First-principles data

Compound & Symmetry & Functional & Remark & Result \\
\hline
FeCoPd$_{10}$ intermetallic & P3m1 & r²SCAN & - & unit cell volume (12 atoms) 174.5 Å³ \\
Cs$_{2}$CuPdCl$_{6}$ (cesium copper palladium chloride) & I4/mmm & r²SCAN+U+rVV10 & - & unit cell volume (Z = 2) 495.0 Å³ \\
InAl$_{2}$P$_{3}$ (indium aluminum phosphide) & Pmm2 & MS2 & - & unit cell volume 264.0 Å³; number of formula units Z 2 \\
Na2InGaH4 & Amm2 & PET-OMat-S (machine-learned potential) & - & unit cell volume 269.4 Å³; number of formula units Z 2; volume per atom 16.84 Å³ \\
Ir$_{7}$Al intermetallic & Fm$\bar{3}$m & r²SCAN & - & unit cell volume (32 atoms) 451.5 Å³; volume per atom 14.11 Å³ \\
Fr$_{2}$Cu$_{2}$TiTe$_{4}$ (francium copper titanium telluride) & C222 & PET-MAD-S 1.6+D3(BJ) (machine-learned potential) & - & unit cell volume 594.9 Å³; number of atoms in the cell 18 \\
AlB2-type ZrB$_{2}$ & P6/mmm & SevenNet-l3i5 (machine-learned potential) & - & unit cell volume 31.08 Å³; number of atoms in the cell 3 \\
MgMnTe2 & P-4m2 & GGA-PBEsol & not the ground state & unit cell volume (4 atoms) 127.3 Å³ \\
Li$_{2}$CaTa$_{2}$O$_{7}$ (lithium calcium tantalum oxide) & I4/mmm & r²SCAN & - & unit cell volume 279.8 Å³; number of formula units Z 2 \\
Hg$_{3}$As$_{2}$Br$_{2}$ & P$\bar{1}$ & HSE06+D3 & - & unit cell volume (Z = 1) 217.6 Å³ \\
α-AsS & - & PET-OMAD-S+D3(BJ) (machine-learned potential) & - & unit cell volume (32 atoms) 670.5 Å³; volume per atom 20.95 Å³ \\
Ir$_{3}$Ge (iridium germanide) & I4/mcm & GGA-PBEsol & - & unit cell volume (Z = 4) 225.9 Å³ \\
Hg4Zn4S7Se & P3m1 & r²SCAN & - & unit cell volume 367.8 Å³; number of formula units Z 1 \\
BaAl$_{2}$ZrO$_{6}$ (barium aluminum zirconium oxide) & R32 & DFT-LDA & - & unit cell volume (hexagonal axes) 314.2 Å³; number of atoms in the cell 30; volume per atom 10.47 Å³ \\
B$_{6}$As$_{3}$PSb$_{2}$ & P1 & PET-OMat-S (machine-learned potential) & - & unit cell volume 179.1 Å³; number of atoms in the cell 12 \\
pyrite-type PtBi$_{2}$ & Pa$\bar{3}$ & r²SCAN & - & unit cell volume (Z = 4) 310.2 Å³ \\